Computed values

Task: estimate the r²SCAN result for TiPd$_9$Sn$_2$ in P4/mmm, tetragonal.
Answer: Ti 3d electron count per atom (filled states) 2.6, DOS-weighted average of E − E$_F$ over occupied Ti 3d states -2.68 eV, Pd 4d electron count per atom (filled states) 9.3, DOS-weighted average of E − E$_F$ over occupied Pd 4d states -3.07 eV, Sn 5s electron count per atom (filled states) 1.4 and DOS-weighted average of E − E$_F$ over occupied Sn 5s states -7.77 eV